{"formula": "Sc2MnAgC", "sg": "P4/mmm", "xc": "PET-OMat-S (machine-learned potential)", "remark": "not the ground state", "unit cell volume [Å³]": 79.18, "number of atoms in the cell": 5}
{"formula": "InTaS2", "sg": "P3m1", "xc": "r2SCAN+rVV10", "unit-cell volume [Å³]": 397.8, "number of atoms in the cell": 16}
{"formula": "CuIn2S4", "sg": "Fd-3m", "xc": "r²SCAN", "cell volume (Z = 8) [Å³]": 1164}
{"formula": "strontium hexafluoroplumbate (SrPbF6)", "sg": "Fm-3m", "xc": "SCAN+rVV10", "unit cell volume [Å³]": 709.8, "number of formula units Z": 4}